Task: estimate the r2SCAN+rVV10 result for monoclinic CuY4At5 [C2/m, #12].
Answer: calculated band gap with SOC 0.00 eV

Q: What does r2SCAN give for rhombohedral N5H16RhO3Cl6 [R32, #155]?
A: The r2SCAN band gap without spin-orbit coupling is 2.10 eV.

Task: estimate the HSE06 result for the (100) surface of Ba2CoWO6 [Fm-3m] (ending in half a plane of Ba over O, from the bulk band edges).
Answer: surface EA 0.48 eV

Task: estimate the HSE06 result for orthorhombic CdHg2Te2S [Cmc21, #36].
Answer: calculated Eg^dir 0.66 eV, calculated band gap with SOC 0.47 eV and calculated Eg^dir (with SOC) 0.47 eV

Q: What does r2SCAN+rVV10 give for Fddd Ag2SeO4(001) with a P63/mmc Ti3Al(0001) overlayer?
A: The minimum interfacial distance is 1.82 Å and the interfacial dipole is -1.00 eV.

Q: What does HSE06 + SOC give for electron transport in cubic SnZrF6 [Fm-3m, #225]?
A: The absolute Seebeck coefficient S(T = 300 K) at doping level N = 1e+18 cm⁻³ is -626 uV/K, the absolute Seebeck coefficient S(T = 300 K) at doping level N = 1e+19 cm⁻³ is -428 uV/K, the absolute Seebeck coefficient S(T = 300 K) at doping level N = 1e+20 cm⁻³ is -237 uV/K and the absolute Seebeck coefficient S(T = 300 K) at doping level N = 1e+21 cm⁻³ is -86 uV/K.

Task: estimate the mTASK result for monoclinic BiSnSbTe4 [P21/m, #11] (cell parameters taken from GeBiSbTe4).
Answer: calculated min. direct gap 0.562 eV

Q: What does r2SCAN+U give for rhombohedral Ni8Zn7CdO16 [R-3m, #166]?
A: The net magnetic moment μ is 0.00 μB per atom.

Task: estimate the r2SCAN with HSE06 band edges result for a substitutional Sn impurity at the Ga site in orthorhombic GaBaF5 [P212121, #19] (at the chemical potential limit most favorable to the defect).
Answer: energy of formation for net charge +1 with the electron chemical potential at the VBM -4.35 eV, energy of formation for net charge 0 with the electron chemical potential at the VBM 1.56 eV and energy of formation for net charge -1 with the electron chemical potential at the VBM 7.15 eV

Q: What does r2SCAN+rVV10 give for F-43m ScPtSb(100) with a Fm-3m CdO(100) overlayer?
A: The W_sep is 1.43 J m⁻² and the minimum interfacial distance is 2.03 Å.

Q: What does r2SCAN+rVV10 give for C24H24I2S2Si2 [P-1]?
A: The stiffness matrix element C24 is -0.7 GPa, the stiffness matrix element C25 is 0.1 GPa, the stiffness matrix element C26 is -0.4 GPa, the stiffness matrix element C34 is -3.6 GPa, the stiffness matrix element C35 is -0.2 GPa and the stiffness matrix element C36 is -2.0 GPa.

Task: estimate the HSE06 result for cubic BiLiRb2F6 [Fm-3m, #225].
Answer: calculated Eg^dir 6.74 eV, calculated band gap with SOC 5.07 eV and calculated Eg^dir (with SOC) 5.54 eV

Q: What does r2SCAN give for Fe2Be15Al2 [R-3m]?
A: The crystal density is 3.05 g/cm^3, the decomposition energy (negative if stable) is 3 meV atom⁻¹, the E_coh is 3.99 eV per atom and the DOS(EF) is 0.03 per eV per atom.

Q: What does r2SCAN+U give for Ba2Fe2AlF11 [P32]?
A: The electric field gradient Vzz at Al is 1.35 ×10²¹ V/m², the EFG asymmetry parameter η at the Al site is 0.68, the Al quadrupolar coupling constant CQ (absolute value) is 4.78 MHz and the maximum aluminum nuclear quadrupole resonance (NQR) frequency is 1.33 MHz.

Task: estimate the r2SCANh result for orthorhombic SbNO [I212121, #24].
Answer: calculated band gap Eg 2.39 eV

Task: estimate the v2-sregTM result for the (11-20) surface of BaSrPdAl [R3m] (6.6 Å film).
Answer: calculated band gap Eg 0.00 eV